Calculated properties

Within r2SCAN+rVV10 shifted to the HSE06 gap, C9H6Br2Cl2N4O2 (P-1, no. 2) is found to have a RI (long-wavelength limit) of 1.93, an electronic dielectric constant of 3.71, a 589 nm refractive index of 1.97, an optical birefringence (λ → ∞) of 0.551, a birefringence (λ = 589 nm) of 0.990 and a direct absorption edge (α = 1 μm⁻¹) of 1.80 eV.